First-principles data

Compound	Space group	System	Method	Remark	Result
MgCu3Ga3	R-3	-	r²SCAN	-	R(450 nm) 61 %; R(550 nm) 52 %; R(633 nm) 46 %; R(650 nm) 45 %
full-Heusler HfNi2Sn	-	(110)-oriented surface, 6.6 Å slab	r²SCAN	-	average DOS within approximately ±0.2 eV of the Fermi level 0.720 states/eV per atom
elpasolite Cs2KInF6	Fm-3m	-	r²SCAN	-	V/N 20 Å³/atom
La2FePdO6	C2/m	-	r²SCAN+U	-	ΔH_f -2.5 eV atom⁻¹
Ba3Fe2WO9	P63mc	at 600 K	r²SCAN+U	-	ω at 50% κ_ph accumulation 52 cm⁻¹; ω at 90% κ_ph accumulation 183 cm⁻¹
La2Cu2Al	Immm	-	r²SCAN	-	magnetic moment 0.0 μB per atom
magnesium hydroxyfluoride	Pnma	-	r²SCAN+U, scaled to measurement	-	E_em(Mn²⁺) from r²SCAN+U 1.82 eV
Y2Fe	C2/m	-	r²SCAN	-	V/N 26 Å³/atom
VMo2Si6	C222	-	r²SCAN	-	V 3d partial density of states at the Fermi level per eV per V atom 0.78; Mo 4d partial density of states at the Fermi level per eV per Mo atom 0.51; Si 3p partial density of states at the Fermi level per eV per Si atom 0.039
Na2LiAu3C6	R32	-	PBEsol	-	V/N 19 Å³/atom
LaTeCl	Pnma	-	HSE06	with a line 97% as strong at 67 cm⁻¹	position of the strongest Raman peak (HSE06) 103 cm⁻¹
Ti4Sb2N	I4/mmm	-	r²SCAN	-	spin contribution to the total magnetic moment with SOC 0.43 μB per formula unit
Ge-fresnoite (barium titanium germanate)	P4bm	-	HSE06	-	calculated direct band gap 5.67 eV; bandgap calculated with spin–orbit coupling (SOC) 5.62 eV
Ag2Co2US6	C2/m	-	r²SCAN	-	Co spin moment magnitude (with SOC) 0.48 μB; U spin moment magnitude (with SOC) 1.32 μB; spin contribution to the total magnetic moment with SOC 1.93 μB per formula unit
La6MgCo2	C2/m	-	r²SCAN	-	CIE L* 82; a* -1; CIE 1976 b* coordinate 2; chroma (C*_ab) 3
Zr4GeP	P4/mcc	(001)-oriented surface, 4 Zr termination above GeP and, on the other side, GeP termination above 4 Zr	r²SCAN	-	avg. surface energy γ_s 1.93 J/m²; mean tensile surface stress τ (in-plane average) 0.9 N/m